Crystal & Space group & Theory & Remark & Result \\
\hline
Mo2W & #69 & rev-vdW-DF2 & - & volume of the conventional unit cell 189.9 Å³; number of atoms in the cell 12; volume per atom 15.82 Å³ \\
FeNbB2 & #62 & r2SCAN meta-GGA & - & volume of the conventional unit cell (16 atoms) 156.8 Å³ \\
BeCsI3 & #71 & r2SCAN+rVV10 & - & volume of the conventional unit cell 795.2 Å³; number of formula units Z 4 \\
Co8W2TiTa & #156 & BEEF-vdW & - & volume of the conventional unit cell 147.2 Å³; number of formula units Z 1 \\
HgZn2Se2Te & #8 & r2SCAN meta-GGA & - & volume of the conventional unit cell 320.2 Å³; number of formula units Z 2 \\
Pd4Tb8CaBa3O20 & #43 & r2SCAN meta-GGA & - & volume of the conventional unit cell 3997 Å³; number of atoms in the cell 288 \\
Ga5In2Sb7 & #119 & DFT (PBEsol) & - & volume of the conventional unit cell (Z = 2) 847.0 Å³ \\
Bi4Ba3O12 & #229 & r2SCAN meta-GGA & - & volume of the conventional unit cell 626.6 Å³; number of atoms in the cell 38; volume per atom 16.49 Å³ \\
WSe3 & P4/mbm & PBE+D3(BJ) & - & volume of the conventional unit cell 536.4 Å³; number of atoms in the cell 16; volume per atom 33.52 Å³ \\
ZrNH & #216 & r2SCAN+rVV10 & - & volume of the conventional unit cell 124.8 Å³; number of formula units Z 4 \\
AlGaNP & #156 & DFT (PBEsol) & - & volume of the conventional unit cell 61.64 Å³; number of formula units Z 1 \\
mercuric telluride (HgTe) & #13 & r2SCAN+rVV10 & - & volume of the conventional unit cell (Z = 6) 372.0 Å³ \\
ordered Ga0.5Al0.5N & #156 & PET-OMat-S (machine-learned potential) & - & volume of the conventional unit cell 179.0 Å³; number of atoms in the cell 16; volume per atom 11.18 Å³ \\
titanyl hydroxide (TiO(OH)2) & #44 & r2SCAN+rVV10 & - & volume of the conventional unit cell (Z = 2) 105.0 Å³; volume per atom 8.750 Å³ \\
scandium niobate (ScNbO4) & #141 & r2SCAN meta-GGA & - & volume of the conventional unit cell (Z = 4) 313.3 Å³ \\
Al3ScO3N2 & #160 & DFT (PBE) & - & volume of the conventional unit cell (hexagonal axes) 287.3 Å³; number of formula units Z 3 \\
TaV4FeO12 & #65 & PET-OMat-S (machine-learned potential) & not the ground state & volume of the conventional unit cell (Z = 2) 385.0 Å³ \\
zinc blende Si0.5Sn0.5 & - & GFN1-xTB (tight binding) & - & volume of the conventional unit cell (8 atoms) 219.5 Å³ \\
Ga5IrTi & #123 & r2SCAN meta-GGA & - & volume of the conventional unit cell 113.0 Å³; number of atoms in the cell 7 \\
Lu2Cu2STe3 & #5 & HSE06 hybrid DFT & - & volume of the conventional unit cell (16 atoms) 405.4 Å³; volume per atom 25.34 Å³ \\
SrTeS2 & C2/c & r2SCAN+rVV10 & - & volume of the conventional unit cell 449.1 Å³; number of formula units Z 4 \\
Ag6SrGe2 & #123 & r2SCAN meta-GGA & - & volume of the conventional unit cell 177.7 Å³; number of formula units Z 1 \\
Co2SrN2 & #140 & r2SCAN meta-GGA & - & volume of the conventional unit cell (Z = 4) 299.2 Å³ \\
In2NSb & Cm & DFT (PBEsol) & - & volume of the conventional unit cell (16 atoms) 370.6 Å³ \\